Calculated properties

Within r2SCAN+rVV10, amorphous Zr56Si28Al11Hf5 oxide (remark: a learned potential made the glass) is found to have a density ρ of 4.441 g/cm3, a Young's modulus E of 104.066 GPa, an average cation coordination number of 5.439, an average bond length d_avg of 1.992 Å and a ΔE_form of -3.378 eV atom⁻¹.